Computed values

We ran r2SCAN on Cs2UO4 (Cmmm) and found that its unit cell volume is 377.7 Å³ and its number of atoms in the cell is 14.
When Sn<sub>2</sub>PtBa (R-3m) is calculated with r2SCAN, the unit cell volume (hexagonal axes, Z = 3) is 341.6 Å³ and the volume per atom is 28.47 Å³.
We ran MACE-MPA-0 (machine-learned potential) on Al<sub>4</sub>BN<sub>4</sub>Sb (R3m) and found that its unit cell volume (hexagonal axes) is 364.6 Å³, its number of atoms in the cell is 30 and its volume per atom is 12.15 Å³.
We ran r²SCAN+rVV10 on NiSrSi (Pnma) and found that its unit cell volume is 260.0 Å³, its number of formula units Z is 4 and its volume per atom is 21.67 Å³.
We ran SevenNet-l3i5+D3(BJ) (machine-learned potential) on CdSbI (P21/m) (remark: doubtful: it relaxed to a cell whose proportions differ from the given one's by over 8%) and found that its unit cell volume (Z = 2) is 213.6 Å³.
When FeSeBr (Pmn2<sub>1</sub>) is calculated with r²SCAN+rVV10, the unit cell volume (Z = 2) is 160.2 Å³ and the volume per atom is 26.70 Å³.
When Pd<sub>6</sub>MoV (P6<sub>3</sub>/mmc) is calculated with r2SCAN, the unit cell volume is 237.6 Å³, the number of formula units Z is 2 and the volume per atom is 14.85 Å³.
When In<sub>4</sub>SeS<sub>3</sub> (P-3m1) is calculated with r²SCAN+D3(BJ), the unit cell volume is 435.6 Å³ and the number of formula units Z is 2.